Calculated properties

With WC, we obtain for BaSrLaFeO$_6$ (F-43m) (remark: not the ground state) a unit cell volume (40 atoms) of 573.1 Å³.